DFT results

According to r2SCAN with spin–orbit coupling, Al₂(PO₄)(OH)₃ (C2/m, no. 12) has a valence spin splitting of 0.00 meV, a valence spin splitting coefficient α of 0.00 eV Å, a conduction spin splitting of 0.00 meV and a conduction spin splitting coefficient α of 0.00 eV Å.

In experiments on Ge (diamond, Fd-3m), the bulk modulus is 75 GPa (single crystal, adiabatic). At the r2SCAN level, 4H-germanium shows a bulk modulus of 71 GPa.